monoclinic MnPbCl6 [C2/c, No. 15] / r²SCAN+U+rVV10 / hole mass (at 10° from [101]): 2.4 m_e / hole mass (along b): 5.6 m_e / hole mass (at 15° from [10−1]): 6.0 m_e
GaSn [Pmmn] / DFT-r2SCAN / volume: 23.4 Å³/atom
high-pressure clinoenstatite (magnesium metasilicate), at 2 GPa / rigid-ion Morse (force field) / lowest optical phonon at the zone centre (negative if imaginary): 153.7 cm⁻¹
hexagonal MgRb6S4 [P6_3mc, No. 186] / r²SCAN+rVV10 / field gradient Vzz (Mg): 0.048 ×10²¹ V/m² / field gradient's asymmetry (Mg): 0.00 / quadrupole coupling size (Mg): 0.230 MHz / highest NQR line (Mg): 0.069 MHz
C49 zirconium disilicide, 2p core orbital of silicon, reference: silicon, in space group 227 / DFT-r2SCAN / binding energy from the Fermi level: 99.10 eV / binding energy shift: 0.31 eV / initial state part of the shift: 0.70 eV / screening part of the shift: -0.39 eV
rhombohedral NpSc3Cs3Se8 [R-3m, No. 166] / r²SCAN+rVV10 / energy above hull: 2 meV/atom / cohesive energy: 4.60 eV/atom / density: 5.02 g/cm³ / formation energy with spin-orbit coupling: -1.832 eV/atom
orthorhombic Hg3SnSe2Te2 [Cmm2, No. 35] / DFT-PBEsol / bulk modulus: 29 GPa
tetragonal CuAl2(211)/cubic ZnS(100) interface / r²SCAN+rVV10 (remark: this method failed a lab check: work of separation) / work of separation: 0.953 J/m²
rhombohedral Al2Ga3P4As [R3m, No. 160] / TPSS / mean electron mass: 0.36 m_e
monoclinic NaC6O2Br4 [P2_1/c, No. 14] / DFT-HSE06 / theoretical least direct gap: 1.33 eV
amorphous Ga–Ge–Te (22 at.% Ga, 25 at.% Ge and 53 at.% Te) / r²SCAN+rVV10 (remark: a learned potential made the glass) / harmonic heat capacity (500 K): 0.243 J/(g K) / harmonic heat capacity (600 K): 0.244 J/(g K)
monoclinic Ga2Zn3Sc2 [C2/m, No. 12] / DFT-r2SCAN / mean Bader basin volume (Sc): 12.4 Å³ / mean Bader basin volume (Zn): 17.3 Å³ / mean Bader basin volume (Ga): 21.0 Å³
trigonal Cd2CaK3F9 [P-3m1, No. 164] / DFT-r2SCAN / electron mass (in the ab plane): 0.54 m_e / electron mass (along c): 0.61 m_e
Hf2Zr2Al2C5 [Cm], Fe substituting for Al (4-fold site), 1 in 6 / TPSS / density of states within about 0.4 eV of the Fermi level: 0.352 states/eV per atom
rhombohedral Gd2CCl [R-3m, No. 166], Gd-155 Moessbauer spectrometry / DFT-r2SCAN / isomer shift against a source in SmPd3 (Gd): 0.39 mm/s / quadrupole coupling (Gd): 4.32 mm/s / field gradient Vzz (Gd): 9.81 ×10²¹ V/m² / field gradient's asymmetry (Gd): 0.00
orthorhombic ZnRu3 [Imm2, No. 44] / PBEsol+DMFT / theoretical band gap: 0.00 eV